Calculated properties

r²SCAN+rVV10 run on B4 Br23 Tb16 (C2/m) finished: unit-cell volume = 2416 Å³, number of atoms in the cell = 86
SCAN run on Fe7GaN2 (P4/mmm) (remark: doubtful) finished: unit-cell volume = 108.7 Å³, number of atoms in the cell = 10, volume per atom = 10.87 Å³
HSEsol run on Ce3 Ga3 Ge2 O10 S3 (P-62c) finished: unit-cell volume (42 atoms) = 639.2 Å³, volume per atom = 15.22 Å³
DFT-r2SCAN run on Al1 Li1 O8 Se2 (C2/m) finished: unit-cell volume (24 atoms) = 277.6 Å³, volume per atom = 11.56 Å³
HSEsol run on Te3 Y1 (Cmcm) finished: unit-cell volume (Z = 4) = 464.8 Å³
DFT-r2SCAN run on Au4 In3 Sb1 (P2/c) finished: unit-cell volume (16 atoms) = 354.2 Å³
MACE-MPA-0 (a learned potential that was trained on PBE), at its own relaxed structure and not DFT's run on MnP-type NiSi (Pnma) finished: unit-cell volume (Z = 4) = 96.64 Å³
r²SCAN+rVV10 run on YBiAsCl3 (P-3) finished: unit-cell volume = 1127 Å³, number of atoms in the cell = 36
DFT-PBEsol run on Nb1 Sb1 V2 (Cmcm) finished: unit-cell volume (16 atoms) = 266.4 Å³
DFT-r2SCAN run on Mn3 Ru1 S6 (R-3) finished: unit-cell volume (hexagonal axes, Z = 3) = 516.3 Å³
PET-OMAD-S (machine-learned potential) run on Ga2 Li1 Pd1 (Fm-3m) finished: unit-cell volume (Z = 4) = 224.9 Å³
DFT-r2SCAN run on Co1 Ge1 La1 (I41md) finished: unit-cell volume (12 atoms) = 250.5 Å³, volume per atom = 20.87 Å³
DFT-PBE run on empressite (AgTe) finished: unit-cell volume (32 atoms) = 874.2 Å³, volume per atom = 27.32 Å³
DFT-r2SCAN run on Cu1 Mn1 S2 Tl1 (P4/nmm) finished: unit-cell volume = 216.5 Å³, number of atoms in the cell = 10, volume per atom = 21.65 Å³
DFT-r2SCAN run on ordered Hf0.2Zr0.8Co (P4/mmm) finished: unit-cell volume = 163.9 Å³, number of atoms in the cell = 10, volume per atom = 16.39 Å³
MACE-MPA-0 (machine-learned potential) run on Ca3 O7 Sc2 (I4/mmm) finished: unit-cell volume (Z = 2) = 332.9 Å³, volume per atom = 13.87 Å³
PET-MAD-S 1.6 (machine-learned potential) run on Au2 Ga1 Y3 (P4/mmm) finished: unit-cell volume (6 atoms) = 138.4 Å³
r²SCAN+rVV10 run on Bi1 Ga1 Te1 Zn1 (R3m) finished: unit-cell volume (hexagonal axes, Z = 3) = 358.0 Å³
DFT-r2SCAN run on Ca2 In1 N4 P1 (I-4) finished: unit-cell volume (16 atoms) = 219.5 Å³, volume per atom = 13.72 Å³
PET-OMAD-S (machine-learned potential) run on Au1 Br2 Cl2 K2 (Cmmm) finished: unit-cell volume = 426.7 Å³, number of atoms in the cell = 14
PET-OMat-S (machine-learned potential) run on Sc2TiO5 (Cmcm) finished: unit-cell volume (32 atoms) = 409.7 Å³
DFT-r2SCAN run on ScRhPd2H2 (I-4m2) finished: unit-cell volume (Z = 2) = 133.4 Å³
DFT-r2SCAN run on Ba1 La1 P2 Pd2 (P-3m1) finished: unit-cell volume = 136.6 Å³, number of formula units Z = 1
DFT-r2SCAN run on H1 Ir1 S2 (Pnnm) finished: unit-cell volume = 107.8 Å³, number of atoms in the cell = 8, volume per atom = 13.48 Å³
DFT-PBEsol run on Br3 Cs1 Ti1 (P63/mmc) finished: unit-cell volume (Z = 2) = 299.8 Å³, volume per atom = 29.98 Å³
DFT-PBEsol run on Bi1 F12 K2 Sb1 (Cmmm) finished: unit-cell volume = 564.2 Å³, number of atoms in the cell = 32
DFT-PBEsol run on Cu2 H9 Sr3 (P-3m1) finished: unit-cell volume (Z = 1) = 150.4 Å³
DFT-r2SCAN run on Ba1 O3 Pd1 (C2/m) finished: unit-cell volume = 298.8 Å³, number of atoms in the cell = 20
DFT-r2SCAN run on Ag2 Au1 Ca1 (P21/c) finished: unit-cell volume = 337.4 Å³, number of atoms in the cell = 16
r²SCAN+rVV10 run on BaTi2O5 (C2/m) finished: unit-cell volume = 603.8 Å³, number of formula units Z = 6
DFT-r2SCAN run on Mg2Mn3CrO8 (P-1) finished: unit-cell volume (14 atoms) = 148.7 Å³
DFT-PBEsol run on Br2 Cl1 K3 (P-3m1) finished: unit-cell volume = 201.4 Å³, number of formula units Z = 1